Computed values

formula & space group & method & result \\
\hline
GaAl$_2$V$_3$O$_{12}$ & No. 5 & r2SCAN, quasi-harmonic to first order, at constant pressure, with the electrons' part, if any & r2SCAN-calculated heat capacity Cp at room temperature 311 J/(mol K) \\
YIrCu & No. 74 & r²SCAN & hull distance 3 meV/atom; cohesive energy per atom 5.65 eV/atom; electronic density of states at the Fermi level N(E$_F$) 0.47 per eV per atom; band-structure Sommerfeld coefficient γ$_{band}$ 3.36 mJ/(mol K²); ρ 11.23 g/cm3; E$_{form}$ (SOC) -0.600 eV/atom \\
ScPtAl & No. 62 & r2SCAN, harmonic, at constant volume & harmonic heat capacity C$_V$ at 298 K (r2SCAN) 69.0 J/(mol K) \\
Li3Mn3Ti2O10 & P-1 & a learned potential, harmonic, on a structure that the potential relaxed and DFT didn't & upper edge divided by lower edge of the lowest-frequency gap in the phonon spectrum computed with a machine-learning force field (1 without a gap) 1; MLIP zero-point energy E$_{ZPE}$ 72.3 meV/atom; vibrational contribution to the entropy at T = 298 K (ML potential) 295 J/(mol K) \\
AgZr$_3$S$_6$ & No. 148 & r²SCAN & hull distance 39 meV/atom; cohesive energy per atom 5.34 eV/atom; electronic density of states at the Fermi level N(E$_F$) 0.32 per eV per atom; band-structure Sommerfeld coefficient γ$_{band}$ 7.6 mJ/(mol K²); ρ 4.28 g/cm3 \\
Y3AlN & Pm-3m & PET-OMAD-S (machine-learned potential) & lowest ω$_{opt}$(Γ) (< 0 if imaginary) 135.6 cm⁻¹; coefficient of linear expansion at room temperature averaged over the three principal axes 8.933 ppm/°C; Grüneisen constant γ at room temperature 1.338; isobaric heat capacity at room temperature 113.90 J/(mol K); 298.15 K entropy 147.05 J/(mol K) \\
BaMgAg$_4$Zn$_2$ & No. 166 & r²SCAN & hull distance 107 meV/atom; cohesive energy per atom 2.39 eV/atom; electronic density of states at the Fermi level N(E$_F$) 0.44 per eV per atom; band-structure Sommerfeld coefficient γ$_{band}$ 8.24 mJ/(mol K²); ρ 6.98 g/cm3 \\
ZnGa$_8$Al$_2$ & No. 12 & r²SCAN & hull distance 108 meV/atom; cohesive energy per atom 2.74 eV/atom; electronic density of states at the Fermi level N(E$_F$) 0.34 per eV per atom; band-structure Sommerfeld coefficient γ$_{band}$ 8.8 mJ/(mol K²); ρ 5.77 g/cm3 \\
WRuCoSi3 & Pmm2 & PBEsol+DMFT & electronic specific heat coefficient 6.402 mJ/(mol K²) \\
Sc$_3$Zr$_2$TaN$_6$ & No. 12 & r²SCAN & hull distance 62 meV/atom; cohesive energy per atom 6.98 eV/atom; electronic density of states at the Fermi level N(E$_F$) 0.27 per eV per atom; band-structure Sommerfeld coefficient γ$_{band}$ 7.7 mJ/(mol K²); ρ 7.07 g/cm3; E$_{form}$ (SOC) -1.963 eV/atom \\
Sc$_2$Pd$_5$Au$_5$ & No. 12 & r²SCAN & hull distance 12 meV/atom; cohesive energy per atom 4.41 eV/atom; electronic density of states at the Fermi level N(E$_F$) 0.30 per eV per atom; band-structure Sommerfeld coefficient γ$_{band}$ 8.4 mJ/(mol K²); ρ 13.45 g/cm3; E$_{form}$ (SOC) -0.615 eV/atom \\
NaTiSe$_2$ & No. 15 & PBEsol+DMFT & electronic specific heat coefficient 24.412 mJ/(mol K²) \\